DFT results

Task: estimate the r2SCAN+D3 result for CuFeS<sub>2</sub> (I-42d, no. 122) (remark: D3 may have made this false; the highest polar mode's).
Answer: TO phonon frequency at Γ 371 cm-1

Q: What does revPBE+D3 give for delafossite LaCuO<sub>2</sub> (remark: the highest polar mode's)?
A: The TO phonon frequency at Γ is 597 cm-1.